{"formula": "CuPtCo", "sg": "I4mm", "xc": "PBEsol", "cell volume (6 atoms) [Å³]": 74.73}
{"formula": "Ru2HfP2", "sg": "I4/mmm", "xc": "HSE06", "volume of the conventional unit cell [Å³]": 143.0, "number of atoms in the cell": 10}
{"formula": "AgZn4", "sg": "C2/m", "xc": "PBEsol", "unit cell volume [Å³]": 145.3, "number of atoms in the cell": 10}
{"formula": "Pt3NbTaS2Se8", "sg": "Cm", "xc": "r2SCAN+D3(BJ)", "unit cell volume (Z = 2) [Å³]": 638.3, "volume per atom [Å³]": 21.28}
{"formula": "ZnBe2O3", "sg": "I-4m2", "xc": "HSE06", "volume of the unit cell (Z = 2) [Å³]": 99.48, "volume per atom [Å³]": 8.290}
{"formula": "Ti3Ta2Zn", "sg": "Cmmm", "xc": "PBEsol", "unit-cell volume [Å³]": 196.0, "number of formula units Z": 2}
{"formula": "Zr6N6TeS2", "sg": "P-31m", "xc": "PBEsol", "cell volume V [Å³]": 225.2, "number of formula units Z": 1}
{"formula": "CuPtMg2", "sg": "Fm-3m", "xc": "r2SCAN", "volume of the conventional unit cell (16 atoms) [Å³]": 245.1}